Computed values

FePtSi (P63/mmc) / PBEsol+SOC (remark: another spin order may be lower) / total spin moment 2.33 μB per formula unit
Li2SiTeS2 (Cmc21) / r2SCAN / total spin moment 0.00 μB per formula unit